Computed values

When MoVN [I41md] is calculated with MACE-MPA-0 (machine-learned potential), the volume is 11.2 Å³ per atom. When silver hexacyanoiridate [P1] (NM calculation) is calculated with r²SCAN, the volume is 20.9 Å³ per atom.